Computed values

r²SCAN run on PbTi2O6 (space group Pbcn) finished: computed Kane energy of the transition across the least direct gap = 0.03 eV
r²SCAN run on Cd3Ga2Si2As2P2S4 (space group P2), gap: HSE06, wavelength: 532, thickness: 500 finished: computed Kane energy of the transition across the least direct gap = 1.68 eV